Mg4Ir7Ge6 in No. 229
functional: a learned potential, Reuss's bound at 300 K, on a structure that the potential relaxed and DFT didn't
Reuss bulk modulus at room temperature from a machine-learning interatomic potential: 170.3 GPa

TaCo2Ni in Ama2
functional: DFT (r2SCAN)
remark: the magnetic order is undecided
largest site-resolved magnetic moment: 1.26 Bohr magnetons
magnetic polarization J: 0.00 T
spin polarization ratio at the Fermi energy (absolute value): 0.0 %
lowest energy among non-FM spin configurations, referenced to FM: -1.7 meV per magnetic atom